First-principles data

With r²SCAN+rVV10 on a learned potential's paths, we obtain for Te diffusion via vacancies in CdI2-type TiTe2 (path: the easiest that leads in all three directions) a migration barrier in all three directions of 2.61 eV.
With r²SCAN on a learned potential's paths, we obtain for La diffusion via vacancies in tetragonal La3Ag2Ga (P4/mmm) (path: the easiest that leads in all three directions) a migration barrier in all three directions of 0.76 eV.
With r²SCAN on a learned potential's paths, we obtain for O diffusion via vacancies in rhombohedral Ca4IrO6 (R-3c) (path: the easiest that leads in all three directions) a migration barrier in all three directions of 1.20 eV.